DFT results

formula & symmetry & functional & result \\
\hline
CuGeON & No. 26 & r2SCAN meta-GGA & square root of the a-axis mean-square displacement of O at 298 K 0.117 Å; √⟨u_b²⟩ of O at 298 K 0.083 Å; root mean square atomic displacement (O, ∥ c, 298 K) 0.083 Å; square root of the a-axis mean-square displacement of N at 298 K 0.072 Å; √⟨u_b²⟩ of N at 298 K 0.070 Å; root mean square atomic displacement (N, ∥ c, 298 K) 0.083 Å \\
Sr2CaP2 & No. 36 & r²SCAN+rVV10 & square root of the a-axis mean-square displacement of P at 298 K 0.099 Å; √⟨u_b²⟩ of P at 298 K 0.106 Å; root mean square atomic displacement (P, ∥ c, 298 K) 0.114 Å \\
Mn2GaCr3Se8 & No. 166 & r2SCAN meta-GGA & root mean square atomic displacement (Mn, ∥ c, 298 K) 0.098 Å; r.m.s. amplitude of thermal vibration of Mn transverse to the c-axis at T = 298 K 0.097 Å; root mean square atomic displacement (Ga, ∥ c, 298 K) 0.092 Å; r.m.s. amplitude of thermal vibration of Ga transverse to the c-axis at T = 298 K 0.111 Å; root mean square atomic displacement (Cr, ∥ c, 298 K) 0.084 Å; r.m.s. amplitude of thermal vibration of Cr transverse to the c-axis at T = 298 K 0.083 Å \\
indium monosulfide & No. 160 & r²SCAN+rVV10 & root mean square atomic displacement (In, ∥ c, 298 K) 0.217 Å; r.m.s. amplitude of thermal vibration of In transverse to the c-axis at T = 298 K 0.143 Å; root mean square atomic displacement (S, ∥ c, 298 K) 0.125 Å; r.m.s. amplitude of thermal vibration of S transverse to the c-axis at T = 298 K 0.105 Å \\
MgMoO4·H2O & P-1 & r2SCAN meta-GGA & square root of the a-axis mean-square displacement of O at 298 K 0.115 Å; √⟨u_b²⟩ of O at 298 K 0.109 Å; root mean square atomic displacement (O, ∥ c, 298 K) 0.127 Å; square root of the a-axis mean-square displacement of H at 298 K 0.158 Å; √⟨u_b²⟩ of H at 298 K 0.161 Å; root mean square atomic displacement (H, ∥ c, 298 K) 0.264 Å \\
Ba3CaSi2 & Ibam & r2SCAN meta-GGA & square root of the a-axis mean-square displacement of Si at 298 K 0.126 Å; √⟨u_b²⟩ of Si at 298 K 0.116 Å; root mean square atomic displacement (Si, ∥ c, 298 K) 0.132 Å \\
Tl2CaO2 & No. 166 & r²SCAN+rVV10 & root mean square atomic displacement (Tl, ∥ c, 298 K) 0.108 Å; r.m.s. amplitude of thermal vibration of Tl transverse to the c-axis at T = 298 K 0.110 Å; root mean square atomic displacement (Ca, ∥ c, 298 K) 0.096 Å; r.m.s. amplitude of thermal vibration of Ca transverse to the c-axis at T = 298 K 0.081 Å; root mean square atomic displacement (O, ∥ c, 298 K) 0.106 Å; r.m.s. amplitude of thermal vibration of O transverse to the c-axis at T = 298 K 0.094 Å \\
FePt3O8 & No. 186 & r2SCAN meta-GGA & root mean square atomic displacement (Fe, ∥ c, 298 K) 0.072 Å; r.m.s. amplitude of thermal vibration of Fe transverse to the c-axis at T = 298 K 0.070 Å; root mean square atomic displacement (Pt, ∥ c, 298 K) 0.068 Å; r.m.s. amplitude of thermal vibration of Pt transverse to the c-axis at T = 298 K 0.051 Å; root mean square atomic displacement (O, ∥ c, 298 K) 0.082 Å; r.m.s. amplitude of thermal vibration of O transverse to the c-axis at T = 298 K 0.071 Å \\
Cu2Te2O5Br2 & No. 81 & r2SCAN meta-GGA & root mean square atomic displacement (Cu, ∥ c, 298 K) 0.086 Å; r.m.s. amplitude of thermal vibration of Cu transverse to the c-axis at T = 298 K 0.120 Å; root mean square atomic displacement (Te, ∥ c, 298 K) 0.087 Å; r.m.s. amplitude of thermal vibration of Te transverse to the c-axis at T = 298 K 0.107 Å; root mean square atomic displacement (Br, ∥ c, 298 K) 0.143 Å; r.m.s. amplitude of thermal vibration of Br transverse to the c-axis at T = 298 K 0.162 Å \\
Ba2Mn2OSe2F2 & I4/mmm & r2SCAN meta-GGA & root mean square atomic displacement (Se, ∥ c, 298 K) 0.095 Å; r.m.s. amplitude of thermal vibration of Se transverse to the c-axis at T = 298 K 0.097 Å; root mean square atomic displacement (F, ∥ c, 298 K) 0.117 Å; r.m.s. amplitude of thermal vibration of F transverse to the c-axis at T = 298 K 0.106 Å \\
HgP2 & No. 160 & r²SCAN+rVV10 & root mean square atomic displacement (Hg, ∥ c, 298 K) 0.223 Å; r.m.s. amplitude of thermal vibration of Hg transverse to the c-axis at T = 298 K 0.236 Å; root mean square atomic displacement (P, ∥ c, 298 K) 0.161 Å; r.m.s. amplitude of thermal vibration of P transverse to the c-axis at T = 298 K 0.094 Å \\
sodium magnesium fluoride & No. 62 & r2SCAN meta-GGA & square root of the a-axis mean-square displacement of F at 298 K 0.103 Å; √⟨u_b²⟩ of F at 298 K 0.105 Å; root mean square atomic displacement (F, ∥ c, 298 K) 0.103 Å \\